Dy1 Ir2 Si2 (P4/nmm); DFT-r2SCAN; ħω_p (r²SCAN) 4.19 eV; r2SCAN square-wire resistivity ρ (w = 8 nm, T = 300 K) 43.1 μΩ·cm; phonon contribution to the resistivity at 77 K (Ziman formula, r2SCAN meta-GGA) 7.61 μΩ·cm; τ<sub>Drude</sub> (300 K, r2SCAN) 6.7 fs; r2SCAN relative temperature coefficient of the electron-phonon resistivity, d(ln ρ)/dT, at 300 K 0.362 % per K; ρ<sub>max</sub>/ρ<sub>min</sub> over crystal directions in r2SCAN 3.76